[DFT-HSE06] ordered Sn₂.₅Ge₀.₅C₂ in I4̄m2, no. 119: enthalpy of formation = 0.8 eV/atom
[DFT (LDA)] Ni3RhAl6 in Amm2 (remark: doubtful: it includes the strain energy of another functional's geometry): enthalpy of formation = -0.6 eV/atom
[DFT-r2SCAN] Zn₂CoTi in Pmmn, no. 59: elastic stiffness constant C11 = 269 GPa, elastic stiffness constant C12 = 73.4 GPa, elastic stiffness constant C13 = 73.5 GPa, elastic stiffness constant C22 = 192 GPa, elastic stiffness constant C23 = 107 GPa, elastic stiffness constant C33 = 196 GPa
[DFT-PBEsol] LiRb₂AsF₆ in Fm3̄m, no. 225 (remark: doubtful: two programs disagree under PBEsol): frequency of the lowest Γ-point optical mode (negative values denote imaginary frequencies) = -88.65 cm-1